Crystal  Space group  Case  lab value  Theory  Result
AgAuS4  P2/c  -  -  r2SCAN  C46 -4.5 GPa
Zn2SiO4 (zinc silicate)  I-42d  -  Zn2SiO4 (willemite, R-3): refractive index 1.691 (at 589 nm), size of the birefringence 0.03 (at 589 nm)  HSE06  optical permittivity ε_opt 3.05; real part of the refractive index 1.75; refractive index anisotropy (Δn) 0.020; sub-bandgap reflectance 0.074; electronic polarizability 7.67 Å³ per formula unit
HfCo4Ru  F-43m  -  -  r2SCAN  cell volume per atom 13 Å^3/atom
CsTmSiS4  P212121  at a temperature of 300 K  -  r²SCAN+rVV10  median group velocity of heat-carrying phonons along the direction of lowest thermal conductivity 1.3 km/s; median lifetime of the phonons responsible for heat conduction along the hardest heat-flow direction 14 ps
Fe5Ni  Cmmm  -  -  r2SCAN  spectral bandwidth of optical hyperbolicity 0.00 eV; chroma C* 2; perceptual lightness L* 79; redness (a*) 0.00; CIELAB yellow-blue coordinate b* 2; minimum principal-axis plasma energy ħω_p,min 6.13 eV
C7H9AuN4S2  P-1  -  -  r²SCAN+rVV10  CBM effective mass 2.00 m0
TaPtS5  Cmcm  -  -  HSE06 + spin-orbit coupling  undoped thermopower S at 300 K with relaxation time inversely proportional to the DOS -31 μV K⁻¹; undoped thermopower S at 600 K with relaxation time inversely proportional to the DOS -46 μV K⁻¹; undoped thermopower S at 900 K with relaxation time inversely proportional to the DOS -48 μV K⁻¹
C12H9BrN2O  P-1  -  -  r²SCAN+rVV10  formation energy -0.1 eV per atom
Al2CrO5  C2/c  at a temperature of 600 K  -  r²SCAN+U  phonon frequency at which cumulative κ_lat reaches 50% of the total 120 1/cm; phonon frequency at which cumulative κ_lat reaches 90% of the total 361 1/cm
NiPd5Au2  Pbam  -  -  HSE06  calculated band gap 0.0 eV
LaPdGa  Pnma  (100)-oriented surface, outermost layer Pd, subsurface Ga  -  r2SCAN  specific surface energy 1.2 J/m²
PuPdPt2  P4/mmm  -  -  r2SCAN  orbital-resolved DOS at EF for Pu 6d (eV⁻¹ per Pu atom) 0.14; orbital-resolved DOS at EF for Pu 5f (eV⁻¹ per Pu atom) 1.85; orbital-resolved DOS at EF for Pd 4d (eV⁻¹ per Pd atom) 0.079; orbital-resolved DOS at EF for Pt 5d (eV⁻¹ per Pt atom) 0.17
WGaP  C2  +1.5% biaxial strain in the (001) plane  -  r2SCAN  unit-cell parameter a 4.632 Å; unit-cell parameter b 9.001 Å; lattice parameter c 6.371 Å; mass density 10.69 g/cm^3; average nearest-neighbor distance ⟨dNN⟩ 2.481 Å; shortest center-to-vertex distance in the P coordination polyhedron 2.427 Å
La2Y3ScSe9  P3m1  -  -  M06-HF  calculated smallest direct gap 6.394 eV
Al6AsSb5  C2  (100)-oriented surface, d_slab = 19.3 Å  -  PBEsol+D3  conduction band minimum below the vacuum level 4.3 eV
MnPd4  I4/m  (101)-oriented surface, outermost layer Mn, subsurface Pd and, on the other side, outermost layer Pd, subsurface Pd, Pd and Pd  -  r2SCAN  average surface energy 1.83 J/m²; directionally averaged mean tensile surface stress f 1.3 N/m